First-principles data

Lu2GeO5 (P2_1/c) / r2SCAN / energy above the convex hull 13 meV atom⁻¹ / cohesive energy 6.49 eV atom⁻¹ / mass density 8.14 g/cm^3
SnV2O7 (Pa-3), neutral O vacancy, lattice site 24d, (x, y, z) = (0.06, 0.7, 0.4), μ_O at the O-rich limit / r2SCAN / defect formation energy (no ionic relaxation) 4.94 eV / variation of the total magnetic moment 0.0 Bohr magnetons